CaP2S6 (space group C2/c)
functional: r2SCAN
minimum P–S interatomic distance: 1.96 Å
minimum Ca–S interatomic distance: 2.81 Å

W3TaN4 (space group Amm2)
functional: HSE06
DOS within ~0.2 eV of EF: 0.371 states/eV per atom

CuGaSeS (space group I212121), holes
functional: r2SCAN + spin-orbit coupling
remark: The undoped crystal's own electrons and holes change the coefficient by 10 μV/K or more up to 10¹⁸ per cm³ at 900 K, and the second set's often at heavier doping and lower temperature too. Those values hang on the gap, and on giving electrons and holes the same relaxation time. r2SCAN usually makes a gap too narrow. HSE06 gives these bands a gap of 1.72 eV
maximum power factor divided by relaxation time at 300 K with a Seebeck coefficient magnitude of at least 100 μV/K: 13 ×10¹⁰ W/(m K² s)

TeSe2 (space group C2)
functional: vdW-DF
ΔHf: 0.0 eV/atom

ScBaGeF (space group P4/nmm), biaxial ε∥ = +1%, (110) plane
functional: r2SCAN
lowest zone-center optical phonon frequency (negative if imaginary): 48.03 cm^-1

GaSrGe2 (space group P-3m1)
functional: r2SCAN
CIE L*: 74
a*: 3
colour coordinate b*: -3
C* value in CIELAB color space: 4

(110)-oriented Ti5Se4 surface (space group I4/m), film 20.3 angstroms in thickness
functional: HSE06
theoretical Eg: 0.0 eV

AlYSrS4 (space group P21/m)
functional: HSE06
theoretical Eg: 2.7 eV

Ge3Te2Se (space group P3m1), at 600 K
functional: r2SCAN+rVV10
lattice thermal conductivity along the a axis: 1.2 W m-1 K-1
κ_lat (b axis): 1.2 W m-1 K-1
lattice part of the thermal conductivity along c: 0.67 W m-1 K-1

Na2SiN2 (space group Ibam)
functional: r2SCAN
electric field gradient Vzz at N: 1.96 ×10²¹ V/m²
asymmetry parameter η of the N EFG tensor: 0.36
size of the N NMR quadrupolar coupling CQ: 0.967 MHz
highest NQR transition frequency for N: 0.811 MHz

Hf(CN2)2 (space group Fddd)
functional: r2SCAN+rVV10
magnetic moment per atom: 0.0 Bohr magnetons per atom

Al4PdCoY2 (space group Amm2)
functional: r2SCAN
electric field gradient Vzz at Co: -2.22 ×10²¹ V/m²
asymmetry parameter η of the Co EFG tensor: 0.49
size of the Co NMR quadrupolar coupling CQ: 22.6 MHz
highest NQR transition frequency for Co: 4.72 MHz
electric field gradient Vzz at Pd: 2.32 ×10²¹ V/m²
asymmetry parameter η of the Pd EFG tensor: 0.29

ZnCuY2As2O2 (space group P-4m2), T/K = 300
functional: r2SCAN
median MFP of heat-carrying phonons: 8.1 nm
κ-weighted median phonon speed: 2.5 km s⁻¹
median τ of heat-carrying phonons: 4.1 ps

Yb3Pd2Ga9 (space group Immm), (011) surface, ending in half a plane of Ga over Ga and Pd
functional: r2SCAN
vertical relaxation of surface gallium (negative towards the centre of the slab): -0.28 Å

NbLa2LiO6 (space group P21/c)
functional: r2SCAN + spin-orbit coupling
energy separation of the spin-split valence bands: 0.00 meV
spin-splitting coefficient αVB: 0.00 eV Å
conduction-band spin splitting Δc: 0.00 meV
k-linear conduction-band spin-splitting coefficient: 0.00 eV Å

GaZnSrBa (space group R3m)
functional: r2SCAN+rVV10
electric field gradient Vzz at Ga: 2.03 ×10²¹ V/m²
asymmetry parameter η of the Ga EFG tensor: 0.00
size of the Ga NMR quadrupolar coupling CQ: 8.39 MHz
highest NQR transition frequency for Ga: 4.19 MHz